First-principles data

Q: What does PET-OMAD-S+D3(BJ) (machine-learned potential) give for Na2HgBr2Cl2 in Cmmm, #65 (remark: doubtful: the cell and its end members may not have kept one structure)?
A: The ΔE_mix vs. Cmmm Na2HgBr4 and Cmmm Na2HgCl4 is -20.00 meV per atom.